* SrMg3Si2 in C2/m, at 300 K: r²SCAN cubic forces at classical thermal displacements percent of harmonic 20, four phonon percent of heat carrying phonons scattering 5, tunnelling percent of conductivity 12